DFT (r2SCAN) gives Ba₂RhOF₆ (space group Cc) (remark: may be too low, without LO-TO splitting) a highest phonon frequency of 687 cm-1.
DFT (r2SCAN) predicts that Nb₂(PO₄)₃ (space group C2/c) (remark: may be too low, without LO-TO splitting) has a highest phonon frequency of 1112 cm-1.
DFT (r2SCAN) gives magnesium bismuthate (Bi₂MgO₆) (space group P4₂/mnm) (remark: may be too low, without LO-TO splitting) a highest phonon frequency of 685 cm-1.
r2SCAN+rVV10 gives HgCdTe₂ (space group P3m1) (remark: may be too low, without LO-TO splitting) a highest phonon frequency of 156 cm-1.
r2SCAN+rVV10 gives AgInGeSe₄ (space group I-4) a highest phonon frequency of 291 cm-1, a highest longitudinal phonon frequency at gamma of 291 cm-1, a mean phonon frequency of 140 cm-1, a Debye temperature of the mean phonon frequency of 269 K, a widest phonon gap of 21 cm-1 and a zero point energy of 26.1 meV/atom.
DFT (r2SCAN) gives ThB₂O₅ (space group C2/c) a highest phonon frequency of 1534 cm-1, a highest longitudinal phonon frequency at gamma of 1534 cm-1, a mean phonon frequency of 540 cm-1, a Debye temperature of the mean phonon frequency of 1036 K, a widest phonon gap of 166 cm-1 and a zero point energy of 100.4 meV/atom.
DFT (r2SCAN) predicts that Ba2Zn2P2O (space group C2/m) has a highest phonon frequency of 447 cm-1, a highest longitudinal phonon frequency at gamma of 447 cm-1, a mean phonon frequency of 175 cm-1, a Debye temperature of the mean phonon frequency of 337 K, a widest phonon gap of 34 cm-1 and a zero point energy of 32.6 meV/atom.
DFT (r2SCAN) predicts that Ba₂CaUO₆ (space group P2₁/c) has a highest phonon frequency of 731 cm-1, a mean phonon frequency of 263 cm-1, a Debye temperature of the mean phonon frequency of 504 K, a widest phonon gap of 58 cm-1, a zero point energy of 48.8 meV/atom and an isochoric specific heat at 298 K of 0.327 J/(g K).
DFT (r2SCAN) gives Y₅N (space group R-3m) a highest phonon frequency of 384 cm-1, a mean phonon frequency of 161 cm-1, a Debye temperature of the mean phonon frequency of 310 K, a widest phonon gap of 48 cm-1, a zero point energy of 30.0 meV/atom and an isochoric specific heat at 298 K of 0.306 J/(g K).
r2SCAN+U gives In₂VO₅ (space group Pna2₁) a highest phonon frequency of 864 cm-1, a highest longitudinal phonon frequency at gamma of 797 cm-1, a mean phonon frequency of 348 cm-1, a Debye temperature of the mean phonon frequency of 667 K, a widest phonon gap of 0 cm-1 and a zero point energy of 64.7 meV/atom.
r2SCAN+U gives MgMnGe₂O₆ (space group C2/c) a highest phonon frequency of 885 cm-1, a highest longitudinal phonon frequency at gamma of 867 cm-1, a mean phonon frequency of 395 cm-1, a Debye temperature of the mean phonon frequency of 759 K, a widest phonon gap of 115 cm-1 and a zero point energy of 73.5 meV/atom.
r2SCAN+rVV10 predicts that BaAl2Te4 (space group P4/nbm) has a highest phonon frequency of 367 cm-1, a highest longitudinal phonon frequency at gamma of 367 cm-1, a mean phonon frequency of 146 cm-1, a Debye temperature of the mean phonon frequency of 280 K, a widest phonon gap of 111 cm-1 and a zero point energy of 27.1 meV/atom.